hexagonal SrSn3O4 in P-62c | GW (G0W0 from r²SCAN) | calculated E_gap: 2.92 eV
wolframite indium tantalate, Ta antisite on the In site (TaIn) | hybrid DFT (HSE06) | (+2/+1) double donor level above the valence band: 4.41 eV | (+2/+1) double donor level below the conduction band: 0.89 eV | (+1/0) donor level above the valence band: 4.96 eV | (+1/0) donor level below the conduction band: 0.34 eV
orthorhombic PdCdAu2 in F222 | DFT (r2SCAN) | density of states within about 0.4 eV of the Fermi energy: 0.257 states/eV per atom | maximum zone-centre vibrational frequency of the computational cell: 164.5 cm⁻¹ | energy relative to the composition-weighted average of PdAu3 and PdCd3 in their I4/mmm forms: -132.6 meV per atom
triclinic Ag3Cu3P2S8 in P1, H interstitial (H_i), in the growth that favours it most | r²SCAN with HSE06 band edges | defect formation energy at the valence band maximum (q = +1): 0.67 eV | defect formation energy at the valence band maximum (q = 0): 2.27 eV | defect formation energy at the valence band maximum (q = -1): 3.11 eV
Ag3Sc3ZrTe8 in R-3m | r²SCAN+rVV10 | m*_DOS (electrons): 1.0 mₑ | effective conduction band density of states (300 K): 2.6e+19 cm^-3 | energy separation to the next conduction band: 0.00 eV | effective hole mass: 0.24 mₑ | hole DOS mass m_dh: 0.55 mₑ | effective density of states at the valence band edge at 300 K: 1e+19 cm^-3
Zn2Si2AsP3 in C2, P vacancy, site 2b at 0 0.74 0.5 | DD-RSH-CAM | (+1/0) donor level above the valence band: 0.79 eV | (+1/0) donor level below the conduction band: 1.14 eV | (0/−1) acceptor level above the valence band: 0.87 eV | (0/−1) acceptor level below the conduction band: 1.06 eV
trigonal silicon carbide in P3m1, native Si interstitial (Si_i) | hybrid DFT (HSE06) (remark: further charges may be stable) | (+4/+2) transition level above the valence band: 0.99 eV | (+4/+2) transition level below the conduction band: 1.64 eV | (+2/0) transition level above the valence band: 2.39 eV | (+2/0) transition level below the conduction band: 0.25 eV
Cd2SnSiAs4 in I-42m | DFT (PBEsol) | formation energy per atom: -0.05 eV/atom